Simulation summary

compound & space group & system & observed & theory & result \\
\hline
trinickel silicide (Ni3Si) & Pmmn & - & Ni3Si (cubic, Pm-3m): density 7.9 g/cm³ & r2SCAN & E_above_hull 34 meV per atom; E_coh per atom 5.06 eV/atom; total density of states (TDOS) at EF 0.52 per eV per atom; γ_band 4.88 mJ/(mol K²); crystallographic density Dx 8.13 g/cm³ \\
Co2NiCu2 & I4mm & (110)-oriented surface, 3.5-Å-thick slab & - & PBEsol+DMFT & electronic specific heat coefficient Cel/T 142.25 mJ/(mol K²) \\
MgCo3Al2 & P4/mmm & - & - & r2SCAN & E_above_hull 111 meV per atom; E_coh per atom 4.09 eV/atom; total density of states (TDOS) at EF 0.32 per eV per atom; γ_band 4.50 mJ/(mol K²); crystallographic density Dx 5.87 g/cm³ \\
Ni2Ag3 & Immm & in the Ni2Cu3 lattice & - & PBEsol+DMFT & electronic specific heat coefficient Cel/T 9.915 mJ/(mol K²) \\
Rb4NpF10 & I4/m & - & - & r2SCAN+U & E_above_hull 27 meV per atom; total density of states (TDOS) at EF 0.52 per eV per atom; γ_band 18.4 mJ/(mol K²); crystallographic density Dx 4.24 g/cm³; Fermi-level DOS including spin-orbit effects 0.52 per eV per atom \\
MgTiRhGa & F-43m & - & - & r2SCAN & lowest ω_opt(Γ) (< 0 if imaginary) 166.7 cm-1; average linear CTE at 300 K 11.19 ×10⁻⁶ K⁻¹; Grüneisen constant γ at 300 K 1.909; isobaric heat capacity at 300 K 92.52 J/(mol K); S(298.15 K) 114.24 J/(mol K) \\
Tb3Se4 & I-43d & - & - & r2SCAN & E_above_hull 109 meV per atom; total density of states (TDOS) at EF 0.66 per eV per atom; γ_band 10.92 mJ/(mol K²); crystallographic density Dx 8.02 g/cm³ \\
CuSc2O4 & P4/ncc & - & - & PET-OMat, harmonic, on a structure that the potential relaxed and DFT didn't & MLIP ratio of the top to the bottom of the first phonon gap (1 if gapless) 1; ZPE (MLIP) 62.3 meV per atom; vibrational contribution to the entropy at T = 298 K (ML potential) 130.9 J/(mol K) \\
lanthanum silver oxysulfide (LaAgOS) & P4/nmm & element: Ag & - & r2SCAN, harmonic, at constant volume & harmonic phonon specific heat Cph at 298 K using the r2SCAN functional 90.8 J/(mol K) \\
Y2MgIn3 & Fmmm & - & - & r2SCAN & E_above_hull 35 meV per atom; E_coh per atom 3.39 eV/atom; total density of states (TDOS) at EF 0.49 per eV per atom; γ_band 6.90 mJ/(mol K²); crystallographic density Dx 6.04 g/cm³ \\
Al3BN2P2 & P-4m2 & - & - & PET-OMAD-S (machine-learned potential) & lowest ω_opt(Γ) (< 0 if imaginary) 156.2 cm-1; average linear CTE at 300 K 3.911 ×10⁻⁶ K⁻¹; Grüneisen constant γ at 300 K 0.770; isobaric heat capacity at 300 K 138.32 J/(mol K); S(298.15 K) 108.56 J/(mol K) \\
CaY5Rh6 & Immm & - & - & r2SCAN & E_above_hull 0.0 meV per atom; E_coh per atom 5.41 eV/atom; total density of states (TDOS) at EF 0.36 per eV per atom; γ_band 10.3 mJ/(mol K²); crystallographic density Dx 7.69 g/cm³ \\
SrAg6O4 & Pnna & - & - & r2SCAN & vibrational entropy at 50 K 76 J/(mol K); vibrational entropy at 100 K 172 J/(mol K); vibrational entropy at 200 K 306 J/(mol K); vibrational entropy at 298 K 398 J/(mol K); vibrational entropy at 600 K 579 J/(mol K); vibrational entropy at 1000 K 716 J/(mol K) \\
AlB2-type TaB2 & P6/mmm & - & cohesive energy 7.37 eV per atom (hexagonal, atomization energy from thermochemical data at 298 K), density 12.54 g/cm³ (hexagonal, theoretical density from lattice), formation enthalpy -52 kcal/mol (AlB2 type, 298 K) & r2SCAN & E_above_hull 64 meV per atom; E_coh per atom 7.46 eV/atom; total density of states (TDOS) at EF 0.31 per eV per atom; γ_band 2.22 mJ/(mol K²); crystallographic density Dx 12.3 g/cm³; SOC-corrected formation energy -0.673 eV/atom \\
vanadyl selenite (VO(SeO3)) & P21/c & - & - & harmonic phonons (r2SCAN+U, with PBEsol+U's Born charges) & high-to-low edge ratio of the lowest vibrational band gap in r2SCAN with a Hubbard U correction (1 if no gap exists) 1.05; zero-point vibrational energy (ZPVE) calculated with r2SCAN+U 73.5 meV per atom; vibrational entropy at 298 K (r2SCAN+U) 113.4 J/(mol K); harmonic isochoric heat capacity at 298 K from r2SCAN with a Hubbard U correction 109.2 J/(mol K) \\
Mg3Ni4Ga & I4/mmm & - & - & r2SCAN & E_above_hull 80 meV per atom; E_coh per atom 3.52 eV/atom; total density of states (TDOS) at EF 0.45 per eV per atom; γ_band 8.48 mJ/(mol K²); crystallographic density Dx 5.96 g/cm³ \\